Computed values

Compound & Space group & Theory & Result \\
\hline
Cu4 In2 Sr1 & #140 & DFT-r2SCAN & formation energy from the elements -0.19 eV/atom \\
Cs2TiI4 & Fmmm & DFT-HSE06 & magnitude of the largest Ti magnetic moment within atomic spheres 1.70 μ_B \\